Computed values

Q: What does hybrid DFT (HSE06) give for tetragonal CuHfNbTi in P4mm (remark: without LO-TO splitting)?
A: The highest optical phonon frequency at Γ is 248 cm^-1.

Q: What does rVV10 give for bromoform (CHBr3) in P63 (at 1.5 GPa) (remark: without LO-TO splitting)?
A: The highest optical phonon frequency at Γ is 3074 cm^-1.

Q: What does HISS give for ZnSiN2 in I-42d (+1% biaxial strain in the (110) plane) (remark: without LO-TO splitting)?
A: The highest optical phonon frequency at Γ is 920 cm^-1.

Task: estimate the r²SCAN+U result for Sr3Mn2O6 in I4/mmm (remark: without LO-TO splitting).
Answer: highest optical phonon frequency at Γ 560 cm^-1

Q: What does r²SCAN+U give for Ca3Mn2O7 in I4/mmm (remark: has imaginary modes; without LO-TO splitting)?
A: The highest optical phonon frequency at Γ is 727 cm^-1.

Task: estimate the MACE-MPA-0 (machine-learned potential) result for W4V2CN in P-3m1 (remark: without LO-TO splitting).
Answer: highest optical phonon frequency at Γ 515 cm^-1

Q: What does DFT (PBEsol) give for an isolated sheet of B2NSb (under an in-plane biaxial strain of +1.5%) (remark: without LO-TO splitting)?
A: The highest optical phonon frequency at Γ is 1096 cm^-1.

Task: estimate the r²SCAN+rVV10 result for monoclinic F8OW2 in C2/m (biaxially strained by +3.6% in the (001) plane, cell otherwise fixed) (remark: without LO-TO splitting).
Answer: highest optical phonon frequency at Γ 851 cm^-1

Task: estimate the DFT (PBEsol) result for rhombohedral In3N7Sc4 in R3m (uniaxially strained by -4.5% along [0001]) (remark: without LO-TO splitting).
Answer: highest optical phonon frequency at Γ 632 cm^-1

Task: estimate the PET-MAD-S 1.6 (machine-learned potential) result for tetragonal AsBiCd2Rb2 in P4mm (remark: without LO-TO splitting).
Answer: highest optical phonon frequency at Γ 151 cm^-1

Q: What does DFT (r2SCAN) give for cubic FeGeMo in F-43m (remark: without LO-TO splitting)?
A: The highest optical phonon frequency at Γ is 297 cm^-1.

Q: What does r²SCAN+U give for monoclinic F6InMnV in C2 (remark: without LO-TO splitting)?
A: The highest optical phonon frequency at Γ is 505 cm^-1.